Calculated properties

Crystal & Symmetry & Method & Remark & Result \\
\hline
tetragonal Al1 Ba1 In1 Pd2 & P4/nmm, No. 129 & r²SCAN & - & unit cell volume 228.6 Å³; number of atoms in the cell 10; volume per atom 22.86 Å³ \\
In5BiTe9 & Cm & r2SCAN+D3(BJ) & - & unit cell volume 973.5 Å³; number of formula units Z 2 \\
Nb3V3C2N4 & P3m1 & r²SCAN & - & unit cell volume (12 atoms) 119.0 Å³; volume per atom 9.915 Å³ \\
triclinic N4 Sn1 Sr4 & P-1, No. 2 & r²SCAN & - & unit cell volume 347.9 Å³; number of formula units Z 2; volume per atom 19.33 Å³ \\
Pd2Ni2In2BiSb & Pm & r²SCAN & - & unit cell volume (Z = 1) 154.4 Å³ \\
ZrMoS2Te2 & P3m1 & rev-vdW-DF2 & - & unit cell volume 141.1 Å³; number of atoms in the cell 6 \\
tetragonal ordered K$_{0.5}$Na$_{0.5}$NbO$_{3}$ & P4/mmm, No. 123 & r²SCAN & - & unit cell volume 125.3 Å³; number of atoms in the cell 10; volume per atom 12.53 Å³ \\
Zr2Rh3Ge & P63/mmc & r²SCAN & - & unit cell volume (12 atoms) 195.2 Å³ \\
orthorhombic B3 Cr2 Nb1 Ru3 & Pmma, No. 51 & GGA-PBE & - & unit cell volume (18 atoms) 199.3 Å³ \\
rhombohedral Al1 Co4 Mn2 Sn1 & R-3m, No. 166 & r²SCAN & - & unit cell volume (hexagonal axes, 24 atoms) 295.0 Å³ \\
hexagonal Mg1 Sn3 & P6$_{3}$/mmc, No. 194 & PET-OMat-S (machine-learned potential) & - & unit cell volume (Z = 2) 208.6 Å³ \\
β-molybdenum disilicide & P6$_{2}$22, No. 180 & MS0 & - & unit cell volume 119.8 Å³; number of atoms in the cell 9; volume per atom 13.31 Å³ \\
tetragonal ordered Cd$_{0.5}$Zn$_{0.5}$SiAs$_{2}$ & I-4, No. 82 & r2SCAN+rVV10 & - & unit cell volume 358.7 Å³; number of atoms in the cell 16 \\
rhombohedral Ba1 Ca2 Cu2 Ga2 & R-3m, No. 166 & MACE-MPA-0 (machine-learned potential) & doubtful: it relaxed to a cell whose proportions differ from the given one's by over 8% & unit cell volume (hexagonal axes, Z = 3) 549.2 Å³ \\
Sc5Ir4Ga & P4/m & r²SCAN & - & unit cell volume 169.5 Å³; number of formula units Z 1 \\
monoclinic Cr2 Cs4 S5 & Cm, No. 8 & PET-OMat-S (machine-learned potential) & - & unit cell volume 917.5 Å³; number of formula units Z 2 \\
orthorhombic Nb1 Ru2 Ta3 W2 & Pmm2, No. 25 & r²SCAN & - & unit cell volume 130.2 Å³; number of formula units Z 1 \\
B2 PtAl & - & r²SCAN & - & unit cell volume (2 atoms) 28.82 Å³ \\
hexagonal K$_{2}$OsO$_{4}$ (potassium osmate) & P-62m, No. 189 & HSE & - & unit cell volume (7 atoms) 114.5 Å³; volume per atom 16.36 Å³ \\
monoclinic Ba1 O6 Pd1 Se2 & C2/c, No. 15 & HSE & - & unit cell volume (40 atoms) 703.6 Å³ \\
rhombohedral Hg3 I2 P2 & R-3m, No. 166 & r2SCAN+rVV10 & - & unit cell volume (hexagonal axes) 629.6 Å³; number of atoms in the cell 21 \\
monoclinic Bi2 Li1 O6 Sb1 & P2$_{1}$/c, No. 14 & HSE & - & unit cell volume 256.4 Å³; number of atoms in the cell 20 \\
rhombohedral C1 Hf2 Te1 & R-3m, No. 166 & r2SCAN-L & - & unit cell volume (hexagonal axes, 12 atoms) 213.8 Å³ \\
tetragonal As4 Si1 Sn1 Zn2 & I-4, No. 82 & HSE & - & unit cell volume 376.7 Å³; number of formula units Z 2 \\
MgCr6Sn & Cmcm & r²SCAN & - & unit cell volume 509.8 Å³; number of formula units Z 4 \\
monoclinic Cr1 Li2 Mn1 O4 & C2/c, No. 15 & r2SCAN+U & - & unit cell volume 286.4 Å³; number of formula units Z 4 \\
orthorhombic ordered HfBr$_{2.5}$I$_{0.5}$ & Amm2, No. 38 & r2SCAN+D3(BJ) & - & unit cell volume 514.9 Å³; number of atoms in the cell 16 \\
trigonal Ba2 Be1 H6 & P3m1, No. 156 & r²SCAN & - & unit cell volume (Z = 1) 142.7 Å³ \\
PdRhO4 & P2/m & r²SCAN & - & unit cell volume 62.46 Å³; number of atoms in the cell 6; volume per atom 10.41 Å³ \\
tetragonal Mg1 S4 Sb1 Zn2 & I-42m, No. 121 & GGA-PBEsol & - & unit cell volume 362.3 Å³; number of atoms in the cell 16 \\
orthorhombic LiTaO$_{3}$ (lithium tantalate) & Pnma, No. 62 & MACE-MPA-0 (machine-learned potential) & - & unit cell volume 218.1 Å³; number of atoms in the cell 20 \\
tetragonal Cu1 Fe1 Pt2 & I4/mmm, No. 139 & r²SCAN & - & unit cell volume 109.5 Å³; number of formula units Z 2 \\